compound & symmetry & system & measured & theory & result \\
\hline
ZrCoCu & Cmcm, #63 & - & - & DFT (r2SCAN) & energy above the convex hull 90 meV atom⁻¹; E$_{coh}$ 4.93 eV atom⁻¹; D(E$_{F}$) 0.73 per eV per atom; γ$_{band}$ 5.16 mJ/(mol K²); density 8.18 g cm⁻³ \\
V$_{8}$Ga$_{2}$Al & C2/m, #12 & - & - & DFT (r2SCAN) & energy above the convex hull 63 meV atom⁻¹; E$_{coh}$ 4.46 eV atom⁻¹; D(E$_{F}$) 0.53 per eV per atom; γ$_{band}$ 13.8 mJ/(mol K²); density 6.23 g cm⁻³ \\
La$_{3}$Rh$_{4}$Ge$_{4}$ & I-43m, #217 & - & La3Rh4Ge4 (U3Ni4Si4 type, Immm): density 8.32 g/cm³ & DFT (r2SCAN) & energy above the convex hull 101 meV atom⁻¹; E$_{coh}$ 5.35 eV atom⁻¹; D(E$_{F}$) 0.77 per eV per atom; γ$_{band}$ 19.8 mJ/(mol K²); density 8.20 g cm⁻³ \\
CoNi$_{4}$ & Immm, #71 & constrained to the RuNi$_{4}$ lattice & - & PBEsol+DMFT & Sommerfeld constant 141.90 mJ/(mol K²) \\